Computed values

[HLE16] Y2Ga4ScAlN8 (Amm2), ε = -3% along [001], all other strain components zero: calculated minimum direct energy gap = 2.779 eV